At the r2SCAN meta-GGA level, LaNb2Ge2 [I4/mmm] shows an ε″ (interband, 0.5 eV) of 19, an ε″ (interband, 0.75 eV) of 20, an ε″ (interband, 1 eV) of 17, an ε″ (interband, 1.25 eV) of 22, an ε″ (interband, 1.5 eV) of 27 and an ε″ (interband, 2 eV) of 24. At the r2SCAN meta-GGA level, La2YScS4 [P2/m] shows an ε″ (interband, 0.5 eV) of 54, an ε″ (interband, 0.75 eV) of 11, an ε″ (interband, 1 eV) of 4.2, an ε″ (interband, 1.25 eV) of 2.7, an ε″ (interband, 1.5 eV) of 2.1 and an ε″ (interband, 2 eV) of 1.9. At the r2SCAN meta-GGA level, AuGa3Ni4 [P4/mmm, No. 123] shows an ε″ (interband, 0.5 eV) of 71, an ε″ (interband, 0.75 eV) of 38, an ε″ (interband, 1 eV) of 29, an ε″ (interband, 1.25 eV) of 22, an ε″ (interband, 1.5 eV) of 17 and an ε″ (interband, 2 eV) of 13. At the r2SCAN meta-GGA level, B6Ir12Sr [R-3m, No. 166] shows an ε″ (interband, 0.5 eV) of 81, an ε″ (interband, 0.75 eV) of 44, an ε″ (interband, 1 eV) of 30, an ε″ (interband, 1.25 eV) of 28, an ε″ (interband, 1.5 eV) of 30 and an ε″ (interband, 2 eV) of 26. At the r2SCAN meta-GGA level, Ca5InZn4 [P4/mmm, No. 123] shows an ε″ (interband, 0.5 eV) of 37, an ε″ (interband, 0.75 eV) of 12, an ε″ (interband, 1 eV) of 7.4, an ε″ (interband, 1.25 eV) of 5.3, an ε″ (interband, 1.5 eV) of 6.1 and an ε″ (interband, 2 eV) of 10. According to r2SCAN+rVV10, InSb2Se [P21/m, No. 11] has an ε″ (interband, 0.5 eV) of 18, an ε″ (interband, 0.75 eV) of 24, an ε″ (interband, 1 eV) of 16, an ε″ (interband, 1.25 eV) of 16, an ε″ (interband, 1.5 eV) of 26 and an ε″ (interband, 2 eV) of 24. According to r2SCAN meta-GGA, B2Nb3 [P4/mbm, No. 127] has an ε″ (interband, 3 eV) of 18 and an ε″ (interband, 5 eV) of 13. At the r2SCAN meta-GGA level, CaNiIn4 [Pmma] shows an ε″ (interband, 0.5 eV) of 39, an ε″ (interband, 0.75 eV) of 35, an ε″ (interband, 1 eV) of 36, an ε″ (interband, 1.25 eV) of 52, an ε″ (interband, 1.5 eV) of 53 and an ε″ (interband, 2 eV) of 27. According to r2SCAN meta-GGA, Ag2Au4MgSr [R-3m, No. 166] has an ε″ (interband, 3 eV) of 5.5 and an ε″ (interband, 5 eV) of 4.1. According to r2SCAN meta-GGA, Ta4NbRh [Cmmm] has an ε″ (interband, 3 eV) of 19 and an ε″ (interband, 5 eV) of 12. According to r2SCAN meta-GGA, Sr2AlSi [P21/m] has an ε″ (interband, 3 eV) of 11 and an ε″ (interband, 5 eV) of 5.9. At the r2SCAN meta-GGA level, La4Zn3Al [R-3m] shows an ε″ (interband, 3 eV) of 8.3 and an ε″ (interband, 5 eV) of 5.6. According to r2SCAN meta-GGA, In2La3Pd4 [C2/m, No. 12] has an ε″ (interband, 3 eV) of 10 and an ε″ (interband, 5 eV) of 8.1. According to r2SCAN meta-GGA, C2La7Sn3 [Cmmm, No. 65] has an ε″ (interband, 3 eV) of 12 and an ε″ (interband, 5 eV) of 8.4. According to r2SCAN meta-GGA, LaZnGaAl2 [I-4m2] has an ε″ (interband, 0.5 eV) of 82, an ε″ (interband, 0.75 eV) of 51, an ε″ (interband, 1 eV) of 43, an ε″ (interband, 1.25 eV) of 37, an ε″ (interband, 1.5 eV) of 33 and an ε″ (interband, 2 eV) of 30. According to r2SCAN meta-GGA, Be15Hf2Ni2 [R-3m, No. 166] has an ε″ (interband, 0.5 eV) of 101, an ε″ (interband, 0.75 eV) of 49, an ε″ (interband, 1 eV) of 40, an ε″ (interband, 1.25 eV) of 31, an ε″ (interband, 1.5 eV) of 25 and an ε″ (interband, 2 eV) of 16.